Calculated properties

r2SCAN meta-GGA predicts that La₂MnSi₂ (No. 12) has a DOS(EF) of 0.097 per eV per atom.
r2SCAN meta-GGA gives Y₃Mg₃PtGa₂ (No. 189) a DOS(EF) of 0.56 per eV per atom.
r2SCAN meta-GGA gives FePt3 (C2/m) a magnetic moment of 0.00 Bohr magnetons per atom. In the lab, FePt3 (disordered, Fm-3m) shows a saturation moment per atom of 1 μB (disordered by plastic deformation, 24.9 at.% Fe).
PBEsol+D3(BJ) gives antiperovskite Sr3PbO (Pm-3m) a lowest q = 0 optical phonon frequency ν_opt (minus sign if imaginary) of 76.07 cm^-1.
r2SCAN meta-GGA gives PdCuIn₄ (No. 97) (remark: metallic, and in good metals electrons carry most of the heat) an electronic thermal conductivity κe at room temperature estimated using the Wiedemann-Franz law of 62 W/m-K, a ratio of bulk modulus to shear modulus of 3.64, a longitudinal speed of sound of 3.61 km/s, a transverse speed of sound of 1.62 km/s, an average sound velocity of 1.83 km/s, a Debye temperature of 201 K and a minimum lattice contribution to the thermal conductivity of 0.52 W/m-K.
r2SCAN+rVV10 gives Na₃Ce₃ThS₈ (No. 166) an E_f of -2.08 eV per atom.
r2SCAN+rVV10 gives Ba₄N₂F (No. 166) an elastic stiffness C11 of 64.3 GPa, an elastic stiffness C12 of 23.4 GPa, an elastic stiffness C13 of 14.3 GPa, an elastic stiffness C33 of 46.1 GPa, an elastic stiffness C44 of 0.7 GPa and an elastic stiffness C14 of 0.2 GPa.
r2SCAN+rVV10 gives AgPd₃Te₆ (No. 146) an imaginary part of the dielectric constant due to interband transitions at 0.5 eV of 118, an imaginary part of the dielectric constant due to interband transitions at 0.75 eV of 63, an imaginary part of the dielectric constant due to interband transitions at 1 eV of 42, an imaginary part of the dielectric constant due to interband transitions at 1.25 eV of 35, an imaginary part of the dielectric constant due to interband transitions at 1.5 eV of 27 and an imaginary part of the dielectric constant due to interband transitions at 2 eV of 22.
DFT (PBEsol) gives Ti₆ZnTe₂ (No. 189) a bulk modulus K of 124 GPa.
r2SCAN meta-GGA gives Cd₃V₂O₈ (No. 64) an electron effective mass along c of 2.5 m_e, an electron effective mass along a of 2.8 m_e and an electron m* (∥ b) of 3.5 m_e.
r2SCAN-L predicts that Sc6Ir3Cu2Ag (Immm) has an E_f of -0.71 eV per atom.
PET-OMat-S (machine-learned potential) predicts that KReF₆ (No. 225) (+3% [110] uniaxial strain) has an E(ε) − E(0) of 0.390 meV/atom and a tension-positive uniaxial stress of 0.174 GPa.